Computed values

With DFT (PBEsol), we obtain for Ga$_{2}$BP$_{3}$ (P3m1) a cell volume V of 102.9 Å³, a number of atoms in the cell of 6 and a volume per atom of 17.15 Å³.
With DFT (PBE), we obtain for ordered PbTi$_{0.5}$Zr$_{0.5}$O$_{3}$ (Fm$\bar{3}$m) a cell volume V of 540.3 Å³ and a number of atoms in the cell of 40.
Calculations on Sn$_{4}$CdSe$_{2}$Te$_{3}$ (R3m) with MACE-MPA-0 (machine-learned potential) yield a cell volume V (hexagonal axes, Z = 3) of 897.9 Å³ and a volume per atom of 29.93 Å³.
Calculations on ordered Cd$_{0.6}$Hg$_{0.4}$Te (R3m) with r2SCAN meta-GGA yield a cell volume V (hexagonal axes, 30 atoms) of 1061 Å³.
Calculations on Ge5Si (P3m1) with MACE-MPA-0 (machine-learned potential) yield a cell volume V of 136.7 Å³ and a number of formula units Z of 1.
Calculations on SrMoF$_{6}$ (R$\bar{3}$) with r2SCAN meta-GGA yield a cell volume V (hexagonal axes, Z = 3) of 499.5 Å³.
Calculations on 2H-GaP with r²SCAN+D4 yield a cell volume V of 80.01 Å³ and a number of atoms in the cell of 4.
Calculations on Ru$_{4}$Cu$_{3}$Al$_{3}$ (C2/m) with PET-OMat-S (machine-learned potential) yield a cell volume V (Z = 2) of 264.3 Å³ and a volume per atom of 13.21 Å³.
With r²SCAN+rVV10, we obtain for CoTaNbSe$_{6}$ (Cm) a cell volume V (Z = 2) of 390.3 Å³ and a volume per atom of 21.69 Å³.
Calculations on Na$_{6}$Li$_{2}$Co$_{5}$MnW$_{6}$O$_{28}$ (Cm) with r²SCAN+U yield a cell volume V of 1284 Å³ and a number of formula units Z of 2.
With r2SCAN meta-GGA, we obtain for KW$_{7}$N$_{12}$ (P$\bar{3}$1m) a cell volume V of 262.4 Å³ and a number of atoms in the cell of 20.
Calculations on Cs$_{2}$S$_{3}$ (Cmc2$_{1}$) with r²SCAN+rVV10 yield a cell volume V (20 atoms) of 669.6 Å³.
Calculations on NiCoO$_{4}$ (P2/m) with r2SCAN meta-GGA yield a cell volume V of 61.20 Å³ and a number of formula units Z of 1.
With r²SCAN+rVV10, we obtain for CdAlBO$_{4}$ (Pnma) a cell volume V (28 atoms) of 276.4 Å³ and a volume per atom of 9.870 Å³.
Calculations on Ca$_{2}$Rh (Pnma) with HISS yield a cell volume V of 307.8 Å³ and a number of formula units Z of 4.
Calculations on MgLaCu$_{2}$Ga$_{2}$ (P$\bar{3}$m1) with DFT (PBEsol) yield a cell volume V of 110.3 Å³ and a number of atoms in the cell of 6.
With PET-OMAD-S (machine-learned potential), we obtain for Li$_{2}$HfIn$_{3}$ (P4/mmm) a cell volume V (Z = 1) of 114.8 Å³.
Calculations on Sr$_{2}$Ga$_{2}$I (R$\bar{3}$m) with r2SCAN meta-GGA yield a cell volume V (hexagonal axes) of 460.8 Å³ and a number of formula units Z of 3.
With r2SCAN meta-GGA, we obtain for CeGaSbO6 (P312) a cell volume V of 112.6 Å³ and a number of atoms in the cell of 9.
With WC, we obtain for B$_{6}$As (R$\bar{3}$m) a cell volume V (hexagonal axes) of 385.0 Å³ and a number of atoms in the cell of 42.
Calculations on CdCl2 (R-3m) with PBE+D3(BJ) yield a cell volume V (hexagonal axes, 9 atoms) of 223.7 Å³.
Calculations on V$_{13}$O$_{16}$ (Cm) with r2SCAN meta-GGA yield a cell volume V of 575.9 Å³ and a number of formula units Z of 2.
With DFT (PBE), we obtain for Mg2Zn (C2/c) a cell volume V of 235.3 Å³ and a number of formula units Z of 4.
Calculations on TiZrO$_{4}$ (I4$_{1}$/a) with DFT (PBEsol) yield a cell volume V of 255.1 Å³ and a number of formula units Z of 4.
Calculations on SrCa$_{2}$Zn$_{2}$ (I4/mmm) with DFT (PBEsol) yield a cell volume V of 304.5 Å³ and a number of atoms in the cell of 10.
With r2SCAN meta-GGA, we obtain for Ta$_{3}$Nb$_{2}$S$_{2}$ (I4/mmm) a cell volume V of 243.3 Å³, a number of atoms in the cell of 14 and a volume per atom of 17.38 Å³.
Calculations on Ta$_{2}$NbW$_{2}$C$_{5}$ (C2/m) with DFT-LDA yield a cell volume V (Z = 2) of 210.5 Å³.
Calculations on ZrV2SeS5 (Cm) with rev-vdW-DF2 yield a cell volume V (18 atoms) of 346.4 Å³.
With DFT (PBEsol), we obtain for BaGe₂PdSi (Fmm2, #42) a cell volume V (20 atoms) of 410.8 Å³.
Calculations on CaCdAl$_{4}$ (F$\bar{4}$3m) with AM05 yield a cell volume V of 481.7 Å³ and a number of formula units Z of 4.
Calculations on TaMo$_{10}$ (C2/m) with PET-OMat-S (machine-learned potential) yield a cell volume V of 351.6 Å³ and a number of formula units Z of 2.
With DFT (PBEsol), we obtain for ZrNiCdAl (P-6m2) a cell volume V (Z = 2) of 135.2 Å³.